| Compound | Space group | Functional | Result |
|---|---|---|---|
| FeB-type titanium monosilicide | Pnma, no. 62 | r2SCAN | unit cell volume 117.9 Å³; number of formula units Z 4 |
| SnHgSeTe | P6̄m2, no. 187 | r2SCAN+rVV10 | unit cell volume 280.8 Å³; number of formula units Z 2 |
| gallium monophosphide | R3̄m, no. 166 | r2SCAN | unit cell volume (hexagonal axes) 243.8 Å³; number of formula units Z 6 |
| LiAlTeSe | Pna2₁, no. 33 | r2SCAN+rVV10 | unit cell volume (Z = 4) 420.8 Å³ |
| CuAuGeSe₃ | Cc, no. 9 | r2SCAN+rVV10 | unit cell volume 541.2 Å³; number of atoms in the cell 24 |
| TlPrS₂ | R3̄m, no. 166 | PBEsol | unit cell volume (hexagonal axes) 317.9 Å³; number of atoms in the cell 12; volume per atom 26.49 Å³ |
| lutetium monogermanide | Cmcm, no. 63 | N12 | unit cell volume 163.1 Å³; number of atoms in the cell 8 |
| Y3Cu3Zn | C2/m | r2SCAN | unit cell volume 573.4 Å³; number of formula units Z 4 |